Calculated properties

Li3TaO4 (I4/mmm) by SevenNet-0 (machine-learned potential) -> cell volume (Z = 2) 149.2 Å³, volume per atom 9.323 Å³
LiTlO (R-3m) by rev-vdW-DF2 -> cell volume (hexagonal axes) 283.0 Å³, number of atoms in the cell 18
In3GaAl2N6 (P3m1) by PBEsol -> cell volume 156.8 Å³, number of atoms in the cell 12
Sn5PbO8 (P-1) by LDA -> cell volume 226.8 Å³, number of atoms in the cell 14, volume per atom 16.20 Å³